{"formula": "Ba2 O12 Os3 Rb1", "sg": "R-3m", "xc": "r2SCAN", "average Rb Bader charge [e]": 0.87, "average Ba Bader charge [e]": 1.68, "average Os Bader charge [e]": 2.63, "average O Bader charge [e]": -1.01}
{"formula": "Ti4P3 on AlN(0001)", "xc": "r2SCAN", "energy per unit interface area [J/m^2]": 2.27}
{"formula": "Na3Sc2IrO6", "sg": "C2/m", "xc": "r2SCAN", "E_coh with spin-orbit coupling [eV atom⁻¹]": 5.35}
{"formula": "α-Ga(001) deposited on cubic C(111)", "xc": "r2SCAN+rVV10", "minimum distance across the interface d_min [Å]": 2.01}
{"formula": "Bi1 Ca2 O6 Sb1", "sg": "R3", "xc": "r2SCAN", "lattice vibrational free energy at 50 K [meV atom⁻¹]": 57, "lattice vibrational free energy at 100 K [meV atom⁻¹]": 55, "lattice vibrational free energy at 200 K [meV atom⁻¹]": 45, "lattice vibrational free energy at 298 K [meV atom⁻¹]": 26, "lattice vibrational free energy at 600 K [meV atom⁻¹]": -70, "lattice vibrational free energy at 1000 K [meV atom⁻¹]": -254}
{"formula": "Fe2IrSi", "sg": "F-43m", "xc": "r2SCAN", "site-projected magnetic moment of Ir [μ_B]": 0.29, "site-projected magnetic moment of Si [μ_B]": -0.05}
{"formula": "As1 Pd2 Te1", "sg": "P-6m2", "xc": "r2SCAN", "ωp [eV]": 5.85, "RMS Fermi velocity [×10⁵ m/s]": 7.14, "product of resistivity and mean free path [×10⁻¹⁶ Ω m²]": 11.0, "smallest principal plasma frequency [eV]": 5.65, "ωp,max [eV]": 6.23, "product of resistivity and electron mean free path along the most favourable axis [×10⁻¹⁶ Ω m²]": 9.98}
{"formula": "Ba5 O2 Sb2(102)", "sg": "P4/mmm", "xc": "r2SCAN", "remark": "may be polar", "surface formation energy [J/m^2]": 0.57}
{"formula": "Cu2 Ir3", "sg": "R-3m", "xc": "r2SCAN", "11 component of the elastic stiffness tensor in Voigt notation [GPa]": 533, "12 component of the elastic stiffness tensor in Voigt notation [GPa]": 185, "13 component of the elastic stiffness tensor in Voigt notation [GPa]": 159, "33 component of the elastic stiffness tensor in Voigt notation [GPa]": 440, "44 component of the elastic stiffness tensor in Voigt notation [GPa]": 93.5, "14 component of the elastic stiffness tensor in Voigt notation [GPa]": -32.7}
{"formula": "Ag1 Br3 Cl1 Cs2", "sg": "Amm2", "xc": "r2SCAN+rVV10", "mean Cs Bader volume [Å³]": 37.8, "mean Ag Bader volume [Å³]": 25.0, "mean Br Bader volume [Å³]": 40.5, "mean Cl Bader volume [Å³]": 33.8}
{"formula": "rock-salt magnesium oxide", "case": "magnesium-site vacancy (VMg)", "xc": "HSE06", "(2-/-) thermodynamic transition level above the valence band edge [eV]": 1.06, "(2-/-) thermodynamic transition level below the conduction band edge [eV]": 5.48}
{"formula": "Se1 Sn1 Te1 Zn1", "sg": "R3m", "xc": "r2SCAN+rVV10", "volume [Å³/atom]": 29.3}
{"formula": "Br6 Tl2 W1", "sg": "Fm-3m", "xc": "PBEsol", "density of states within about 0.2 eV of the Fermi energy [states/eV per atom]": 0.986}
{"formula": "Cu1 Mg3 O4", "sg": "Pm-3m", "xc": "HSE06", "largest local moment [μ_B]": 0.75, "volume magnetization μ0M [T]": 0.00, "E(lowest non-FM order) − E(FM) [meV per magnetic atom]": -90}
{"formula": "Co3 Ni3 Te8", "sg": "R-3m", "xc": "r2SCAN", "remark": "metallic, and in good metals electrons carry most of the heat", "K/G": 2.27, "longitudinal sound velocity [km/s]": 4.29, "shear sound velocity [km/s]": 2.26, "average elastic wave velocity vm [km/s]": 2.53, "Debye temperature [K]": 272, "minimum lattice thermal conductivity [W/(m K)]": 0.64}
{"formula": "Cd(N2H5)2(SO4)2", "sg": "P-1", "xc": "r2SCAN+rVV10", "formation energy from the elements [eV atom⁻¹]": -0.89}
{"formula": "Ca1 Fe2 I8", "sg": "C2/m", "xc": "HSE06", "calculated E_gap [eV]": 2.12}
{"formula": "Se8 Sn2 Zr3", "sg": "C2/m", "case": "niobium substitutional on zirconium (NbZr), 4h site at (0, 0.26, 0.5)", "xc": "r2SCAN+rVV10 with HSE06 band edges", "0–0 transition energy for hole capture starting from charge state 0 [eV]": 0.47, "reorganization energy for hole capture by the q = 0 defect [eV]": 0.24, "average phonon energy ⟨ħω⟩ for hole trapping at a defect of charge 0 [meV]": 19, "lower-bound Huang-Rhys factor for capture of a hole by the defect with charge 0": 12.6, "classical barrier ΔEb for non-radiative hole capture in the 0 charge state [eV]": 0.05}
{"formula": "Mn5Ga3Ge2", "sg": "Cmcm", "xc": "r2SCAN", "log-log slope of magnetic moment versus volume": 1.23, "bulk modulus of elasticity [GPa]": 64.3}
{"formula": "P42/mnm TaO2(100) on P42/nmc HfO2(100)", "xc": "r2SCAN+rVV10", "remark": "this method failed a lab check: work of separation", "work per unit area to separate the interface into two free surfaces [J/m^2]": 1.52}
{"formula": "F9 Fr1 Ti3", "sg": "C2/m", "xc": "r2SCAN+U", "product of resistivity and electron mean free path along the least favourable axis [×10⁻¹⁶ Ω m²]": 948, "current spin polarisation P [%]": 100}
{"formula": "Au2 Bi1 Ga1", "sg": "C2/m", "xc": "r2SCAN", "imaginary part of the dielectric constant due to interband transitions at 3 eV": 9.1, "imaginary part of the dielectric constant due to interband transitions at 5 eV": 4.1}
{"formula": "Rb3 Sb1 Se1 Zn1", "sg": "R3m", "xc": "r2SCAN", "formation energy from the elements [eV atom⁻¹]": -0.78}
{"formula": "Y3Au4Ga2", "sg": "C2/m", "xc": "r2SCAN", "44 component of the elastic stiffness tensor in Voigt notation [GPa]": 44.7, "55 component of the elastic stiffness tensor in Voigt notation [GPa]": 47.6, "66 component of the elastic stiffness tensor in Voigt notation [GPa]": 41.4, "15 component of the elastic stiffness tensor in Voigt notation [GPa]": -16.9, "25 component of the elastic stiffness tensor in Voigt notation [GPa]": -20.2, "35 component of the elastic stiffness tensor in Voigt notation [GPa]": -18.8}
{"formula": "WFe4Ni", "sg": "F-43m", "xc": "r2SCAN", "remark": "metallic, and in good metals electrons carry most of the heat", "K/G": 1.48, "longitudinal sound velocity [km/s]": 5.20, "shear sound velocity [km/s]": 3.10, "average elastic wave velocity vm [km/s]": 3.43, "Debye temperature [K]": 447, "minimum lattice thermal conductivity [W/(m K)]": 1.2}
{"formula": "Hg3O2(SO4)", "sg": "P3121", "xc": "r2SCAN+rVV10", "EFG tensor eigenvalue Vzz for S [×10²¹ V/m²]": -0.67, "EFG asymmetry parameter η at the S site": 0.83, "abs(CQ) for S [MHz]": 1.13, "highest ν_NQR(S) [MHz]": 0.624}
{"formula": "C1 Co1 Y2", "sg": "Immm", "xc": "r2SCAN+rVV10", "EFG tensor eigenvalue Vzz for C [×10²¹ V/m²]": -2.20, "EFG asymmetry parameter η at the C site": 0.12}
{"formula": "Bi2 Ca1 Zn1", "sg": "I4/mmm", "xc": "r2SCAN", "total magnetic moment per atom [Bohr magnetons per atom]": 0.00}
{"formula": "Y7Fe2Se2", "sg": "Imm2", "xc": "r2SCAN", "log-log slope of magnetic moment versus volume": 1.15, "bulk modulus of elasticity [GPa]": 58.2}
{"formula": "Cu1 Hf1 Ni2", "sg": "I-4m2", "xc": "SevenNet-l3i5 (machine-learned potential)", "lowest zone-center optical phonon frequency (negative if imaginary) [cm⁻¹]": 131.4}
{"formula": "monoclinic Ni3Sn4(100)/orthorhombic InOF(100) interface", "xc": "r2SCAN+rVV10 with HSE06 band edges", "remark": "this method failed a lab check: a barrier's change between two metals on one substrate", "n-type barrier height [eV]": 0.0165, "p-type barrier height [eV]": 3.13}
{"formula": "Fe1 Rh1 Si2 Zr1", "sg": "I-4m2", "xc": "r2SCAN+SOC", "MAE density [MJ/m³]": 0.60, "magnetic anisotropy ΔE [meV per magnetic atom]": 0.27}